First-principles data

Q: What does r²SCAN+rVV10 give for Pd2TeSe3 [P1]?
A: The formation energy from the elements is -0.3 eV/atom.